Calculations on RbYb2Br5 (I4/mcm) with r2SCAN+rVV10 yield a magnetic moment per formula unit of 0.00 μB.
Calculations on Pt2HfS4 (C2/m) with r2SCAN+rVV10 yield a net moment of 0.00 μB/formula unit.
With HSE06, we obtain for ScAl(OH)2F4 (Imma) a magnetic moment of 0.00 μB per formula unit.
With PBEsol, we obtain for PdSc7Hf16N16 (Fmmm) a magnetic moment of 0.00 μB per formula unit.